First-principles data

Formula	Space group	Theory	Remark	Undoped Seebeck coefficient with scattering by density of states (300 K) [μV/K]	Undoped Seebeck coefficient with scattering by density of states (600 K) [μV/K]	Undoped Seebeck coefficient with scattering by density of states (900 K) [μV/K]
ZnCd3O4	P-43m	r2SCAN with spin–orbit coupling	The undoped crystal's own electrons and holes change the coefficient by 10 μV/K or more up to 10¹⁹ per cm³ at 300 K, up to 10²⁰ at 600 K and up to 10²⁰ at 900 K, and the second set's often at heavier doping and lower temperature too. Those values, of which some even have their sign reversed, hang on the gap, and on giving electrons and holes the same relaxation time. r2SCAN usually makes a gap too narrow. HSE06 gives these bands a gap of 1.21 eV	-196	-85	-61